Simulation summary

Within r2SCANh, Ga15O40RhSn8 (P1) is found to have a conventional cell volume (64 atoms) of 764.2 Å³.

CuInO (P3) was studied in r²SCAN, where its cell volume V equals 979.9 Å³ and its number of formula units Z equals 24.

N3Na3W (Cc) was studied in HSE06+D3, where its volume of the conventional unit cell equals 808.1 Å³ and its number of formula units Z equals 8.

CaNi2Si2 (I4/mmm) was studied in r2SCAN+rVV10, where its unit cell volume equals 150.1 Å³, its number of atoms in the cell equals 10 and its volume per atom equals 15.01 Å³.